Computed values

| Crystal | Symmetry | Case | Theory | Remark | Result |
|---|---|---|---|---|---|
| tetragonal erbium pyrogermanate | - | - | DFT (r2SCAN) | - | electron effective mass for density of states calculations 0.44 m0; conduction-band effective DOS at room temperature 7.3e+18 cm^-3; energy distance from the lowest conduction band to the next 1.11 eV; hole effective mass 14 m0; hole DOS mass mdh 13 m0; 300 K effective density of valence-band states NV 1.2e+21 cm^-3 |
| HgZn2Se3 | Cc | (33-1) surface | r²SCAN+rVV10 | - | γ_surf 0.46 J/m^2 |
| Y2Co14B | P42/mnm | - | DFT (r2SCAN) | - | V/N 12.4 A^3/atom |
| K2VTe3 | P-1 | - | hybrid DFT (HSE06) | - | calculated VBM–CBM gap 1.40 eV |
| Sm6ReO12 | R-3 | - | DFT (r2SCAN) | - | V/N 14.5 A^3/atom |
| Ca2Cu2Ge3 | Cmcm | - | DFT (r2SCAN) | - | spectral extent of optical hyperbolicity 0.00 eV; average interband dielectric loss factor ε″ over the 800–2500 nm band 15 |
| C15H15ClO6 | P2_1 | - | r²SCAN+rVV10 shifted to the HSE06 gap | - | zero-frequency electronic refractive index 1.66; ε∞ 2.75; refractive index at a wavelength of 589 nm 1.68; double refraction at long wavelengths 0.157; Δn at 589 nm 0.175; constringence 36 |
| ordered W0.75Mo0.25Se1.5S0.5 | P3m1 | - | r²SCAN+SOC | The undoped crystal's own electrons and holes change the coefficient by 10 μV/K or more up to 10¹⁸ per cm³ at 600 K and up to 10¹⁹ at 900 K, and the second set's often at heavier doping and lower temperature too. Those values, of which some even have their sign reversed, hang on the gap, and on giving electrons and holes the same relaxation time. r2SCAN usually makes a gap too narrow. HSE06 gives these bands a gap of 0.78 eV | thermoelectric power of the undoped crystal parallel to the a axis at room temperature -267 μV K⁻¹; thermoelectric power of the undoped crystal parallel to the a axis at 600 K -147 μV K⁻¹; thermoelectric power of the undoped crystal parallel to the a axis at 900 K -103 μV K⁻¹ |
| KLaSiSe4 | P2_1 | - | r²SCAN and r²SCAN+rVV10 | - | static relative permittivity 10.6 |
| Sc2ZrGa4 | I4/mmm | - | DFT (r2SCAN) | - | interband part of Im ε(ω) at a photon energy of 3 eV 15; interband part of Im ε(ω) at a photon energy of 5 eV 12 |
| Te2O3F2 | P-1 | Vac_F, site 2i at 0.39 0.8 0.52 | r²SCAN+rVV10 with HSE06 band edges | further charges may be stable | zero-phonon line (ZPL) for hole capture at q = -1 2.74 eV; Franck–Condon shift for hole capture at charge -1 0.93 eV; average phonon energy for hole capture in charge state -1 48 meV; classical hole capture barrier (q = -1) 0.88 eV; luminescence band maximum for radiative capture of a hole by the defect with charge -1 1.81 eV; FWHM at room temperature of the luminescence from hole capture by a centre of charge -1 0.58 eV |
| Ba2Au4GaSn3 | P-4m2 | - | DFT (r2SCAN) | - | density of states at the Fermi energy 0.44 per eV per atom |
| Ca4PdAg | C2/c | - | DFT (r2SCAN) | - | Bader volume averaged over Ca sites 19.8 Å³; Bader volume averaged over Pd sites 44.3 Å³; Bader volume averaged over Ag sites 58.1 Å³ |
| Ba2Pd4GaSn | P-3m1 | - | DFT (r2SCAN) | - | Ga 4p orbital occupancy per atom 2.3; occupied Ga 4p band centre relative to EF -2.53 eV; Sn 5s orbital occupancy per atom 1.5; occupied Sn 5s band centre relative to EF -7.84 eV; Sn 5p orbital occupancy per atom 3.1; occupied Sn 5p band centre relative to EF -2.84 eV |
| V4Mo2Cr3 | P-3m1 | - | DFT (r2SCAN) | - | interband part of Im ε(ω) at a photon energy of 0.5 eV 82; interband part of Im ε(ω) at a photon energy of 0.75 eV 41; interband part of Im ε(ω) at a photon energy of 1 eV 43; interband part of Im ε(ω) at a photon energy of 1.25 eV 39; interband part of Im ε(ω) at a photon energy of 1.5 eV 37; interband part of Im ε(ω) at a photon energy of 2 eV 34 |
| AgHg2GaTe4 | I-4 | - | DFT (r2SCAN) | - | V/N 33.0 A^3/atom |